First-principles data

When intermetallic Sr3CaAu in Pm-3m is calculated with vdW-DF-cx, the lowest optical phonon at the zone centre (negative if imaginary) is 43.13 cm⁻¹.
When intermetallic Ta2CrIr in P4/mmm ((001) biaxial strain, ε = -1.2%) is calculated with hybrid DFT (HSE06), the lowest optical phonon at the zone centre (negative if imaginary) is 113.1 cm⁻¹.
We ran DFT (PBEsol) on intermetallic Mo3W3Pt2 in R32 (at the lattice parameters of Ta3Mo3Pt2) and found that its lowest optical phonon at the zone centre (negative if imaginary) is 78.73 cm⁻¹.
When Sn3HfSSe7 in P3m1 is calculated with PET-OMat-S+D3(BJ) (machine-learned potential), the lowest optical phonon at the zone centre (negative if imaginary) is 15.83 cm⁻¹.
When Sr6SeTe3S2 in C2 is calculated with PET-MAD-S 1.6 (machine-learned potential), the lowest optical phonon at the zone centre (negative if imaginary) is 63.46 cm⁻¹.
We ran hybrid DFT (HSE06) on LaFeF6 in Fm-3m (+0.8% biaxial strain in the (110) plane) and found that its lowest optical phonon at the zone centre (negative if imaginary) is 22.83 cm⁻¹.
When Bi2STeCl2 in P3m1 (+2% uniaxial strain along [0001], other dimensions held) is calculated with HSE06+D3, the lowest optical phonon at the zone centre (negative if imaginary) is 13.55 cm⁻¹.
When HgZnCuBTe4 in I-4 is calculated with DFT (PBEsol), the lowest optical phonon at the zone centre (negative if imaginary) is 37.16 cm⁻¹.